DFT results

When BaPtAuSb₂ (P2₁/m) is calculated with r²SCAN+rVV10, the real dielectric function ε1(633 nm) is 1.4 and the ε″(633 nm) is 11.
When Ag₂PdF₆ (P3̄1m) is calculated with r²SCAN, the elastic constant C11 is 89.2 GPa, the elastic constant C12 is 66.0 GPa, the elastic constant C13 is 72.2 GPa, the elastic constant C33 is 90.9 GPa, the elastic constant C44 is 21.1 GPa and the elastic constant C15 is 11.3 GPa.
We ran GGA-PBEsol on Nb₄Rh (I4/m) and found that its DOS within ~0.2 eV of EF is 0.720 states/eV per atom.
We ran r²SCAN on CuAl₅Se₈ (P4̄2m) (T = 600 K) and found that its lattice thermal conductivity along the a axis is 3.3 W/(m K), its lattice contribution to the b-axis thermal conductivity is 3.3 W/(m K) and its κL,c is 1.9 W/(m K).
We ran r²SCAN on ZrPtGe (F4̄3m) (remark: signs depend on the cell's orientation) and found that its Pockels coefficient r41 is 1.07 pm/V.
We ran HSE12s on CaPbF₆ (calcium hexafluoroplumbate) (R3̄) and found that its calculated energy band gap is 6.34 eV.
We ran HSE12 on the (101̄0) face of Mg₃Sc₃Pd₂Au (P6̄2m) (12.4 Å thick film) and found that its vacuum work function is 3.51 eV.
When Cr(Mg) in amorphous O-Si-Ca-Mg (20 at.% Si, 10 at.% Ca and 10 at.% Mg, balance O) (average over sites) is calculated with HSE (remark: this method missed its lab check; a learned potential made the glass; HSE06 spreads holes too much in silica; only 3 of 6 sites gave a value; often inside a band), the vertical charge transition level above the VBM, charge +1 to +2 is -0.76 eV and the vertical transition level (+1 → +2), depth below the conduction band minimum is 6.50 eV.
When Nb₃Fe₈Ga (R3m) is calculated with r²SCAN, the shortest Fe–Fe distance is 2.41 Å, the shortest Nb–Fe bond length is 2.79 Å and the shortest Fe–Ga bond length is 2.81 Å.
When Oᵢ in Ba₄RhSbO₈ (Cmmm) is calculated with DD-RSH-CAM (remark: further charges may be stable), the charge-state transition level (0/−2) referenced to the VBM is 2.92 eV and the charge-state transition level (0/−2) under the CBM is 0.46 eV.
We ran r²SCAN on anti-ThCr2Si2-type La₂BiO₂ and found that its calculated energy band gap is 0.00 eV.
We ran r²SCAN on Zn(Nb) in NbAu₂ (P6/mmm) (on 1 of 9 sublattice sites) (remark: doubtful) and found that its ΔE_sub is 1.01 eV.
We ran HSE on CrSi₂ (chromium disilicide) (Fddd) ((001) biaxial strain, ε = +3%) and found that its largest Si–ligand distance in the first coordination shell is 2.617 Å and its out-of-plane strain ε⊥ for the (001) orientation is -2.529 %.
When electrons in luzonite Ga3AlAs4 (P-43m) is calculated with HSE06 with spin–orbit coupling, the thermoelectric power at 300 K and a carrier density of 1e+18 cm⁻³ is -221 μV K⁻¹, the thermoelectric power at 300 K and a carrier density of 1e+19 cm⁻³ is -133 μV K⁻¹ and the thermoelectric power at 300 K and a carrier density of 1e+20 cm⁻³ is -64 μV K⁻¹.
We ran r²SCAN on the Ti 2p core level of Ti2ON (P4/mmm) (reference: titanium, in space group 194) and found that its Fermi-referenced EB is 454.20 eV, its BE shift is 0.40 eV, its initial-state CLS is 1.04 eV and its screening contribution to ΔEB is -0.65 eV.
We ran r²SCAN on NaGaGe₂O₆ clinopyroxene and found that its electric field gradient Vzz at Na is 1.13 ×10²¹ V/m², its EFG asymmetry (Na) is 0.65, its absolute value of eQV_zz/h at the sodium nucleus is 2.83 MHz, its Na NQR frequency ν_NQR (highest line) is 1.51 MHz, its electric field gradient Vzz at Ga is -1.61 ×10²¹ V/m² and its EFG asymmetry (Ga) is 0.17.
We ran r²SCAN+rVV10 on Fr₃TcO₃ (P2₁/m) and found that its shortest Tc–O bond length is 1.82 Å and its shortest Fr–O bond length is 3.03 Å.
We ran r²SCAN on the (110) face of GdPtSi (I4₁md) (4.3 Å thick film) and found that its vacuum work function is 3.55 eV.
We ran HSE on Ba₂PbCeO₆ (R3̄) and found that its calculated energy band gap is 3.73 eV.
When Ba₃In₂O₅Cl₂ (I4/mmm) is calculated with r²SCAN, the position of the strongest infrared absorption band is 240 cm⁻¹, the integrated IR intensity (strongest peak) is 2062 km/mol, the total integrated IR intensity is 6409 km/mol and the maximum polar-mode LO frequency ωLO is 729 cm⁻¹.
We ran r²SCAN+rVV10 on In₃ZrCl₇ (Cm) and found that its formation energy relative to the convex hull is 43 meV/atom, its energy of cohesion is 3.63 eV per atom and its theoretical density is 3.37 g/cc.
We ran r²SCAN on RhCu5 (Cmmm) and found that its small-sphere absorption in water over the 400–700 nm range is 17 μm²/μm³ and its small-sphere absorption in water over the 700–1350 nm range is 3.8 μm²/μm³.
When Lu3Al5O12 (Ia-3d) is calculated with r²SCAN0, the electronic dielectric constant is 3.20, the lowest optical phonon frequency at Γ is 92 cm⁻¹ and the maximum phonon frequency ω_max at Γ (with NAC) is 909 cm⁻¹.
When the NiGe(001)/Bi₂Se₃(0001) interface is calculated with r²SCAN+rVV10 with HSE06 band edges (remark: this method failed a lab check: a barrier's change between two metals on one substrate), the p-type SBH is 1.13 eV.
When LaPtBN (P4/nmm) is calculated with r²SCAN, the La 5d electron count per atom (filled states) is 1.7, the occupied La 5d band centre relative to EF is -3.58 eV, the La 4f electron count per atom (filled states) is 0.2, the occupied La 4f band centre relative to EF is -2.92 eV, the Pt 5d electron count per atom (filled states) is 8.7 and the occupied Pt 5d band centre relative to EF is -4.52 eV.
We ran r²SCAN shifted to the HSE06 gap on MgCd₂S₃ (Cmc2₁) and found that its n(0) is 2.17, its electronic dielectric constant is 4.69, its refractive index at 589 nm is 2.27, its Δn(λ → ∞) is 0.007, its birefringence at 589 nm is 0.010 and its Abbe number is 14.
We ran r²SCAN+rVV10 on amorphous In₀.₈₂Mg₀.₁₈O₁.₄₁ (remark: a learned potential made the glass; this method failed its lab check; its conductivities tend to be low) and found that its κAF at 300 K is 0.792 W/(m K) and its thermal diffusivity at 300 K is 0.313 mm²/s.
We ran r²SCAN on YTiGe₄ (Amm2) and found that its unscreened intraband plasma energy is 3.70 eV, its minimum Drude plasma frequency over polarization directions is 1.92 eV, its lowest volume plasmon energy Ep is 16.95 eV, its solar absorptance αs (opaque) is 43 %, its luminous transmittance of a 10 nm thick film is 20 % and its width of the energy range where the principal components of Re ε differ in sign is 0.00 eV.
We ran HSE on Cs₂MnCl₄F₂ (I4/mmm) and found that its calculated energy band gap is 2.15 eV.
We ran GGA-PBEsol on CaMg₅P₄ (P3̄m1) ((0001) biaxial strain, ε = +1.6%) and found that its lowest optical phonon frequency at Γ (imaginary shown as negative) is 88.65 cm⁻¹, its one-third of the trace of the high-frequency dielectric tensor is 8.834, its long-wavelength refractive index n∞ averaged over polarisation directions is 2.972 and its optical birefringence (extraordinary minus ordinary) is 0.094.
When Mg₆Ga₃SiGe₂ (C2) is calculated with GGA-PBEsol, the theoretical density is 3.764 g/cc, the average distance from each atom to its closest neighbor is 2.607 Å, the length of lattice vector a is 8.888 Å, the lattice constant b is 9.634 Å, the unit-cell edge length c is 5.675 Å and the lattice parameter β (conventional cell) is 106.4 degrees.
When V(Si)[0] in Ni₂GeSi (P2₁/m) (Si-rich growth conditions) is calculated with r²SCAN, the defect formation energy (no ionic relaxation) is 2.29 eV.